First-principles data

| Compound | Symmetry | System | Theory | Result |
|---|---|---|---|---|
| V5Se4S4 | C2/m | (110) surface | r²SCAN | adsorption energy of H by r2SCAN -0.02 eV |
| orthorhombic RuAs (ruthenium arsenide) | Pnma, No. 62 | (011) slab | r²SCAN | adsorption energy of H by r2SCAN -0.28 eV; adsorption energy of CO by r2SCAN -1.806 eV; adsorption energy of H less that of CO by r2SCAN 1.53 eV |